formula; space group; functional; result
Mn2Zr2CSn2; I4/mmm, tetragonal; DFT (PBEsol); "unit cell volume 235.0 Å³; number of atoms in the cell 14"
CsYS2; R-3m, rhombohedral; MACE-MPA-0+D3(BJ) (machine-learned potential); "volume of the unit cell (hexagonal axes, Z = 3) 340.7 Å³; volume per atom 28.39 Å³"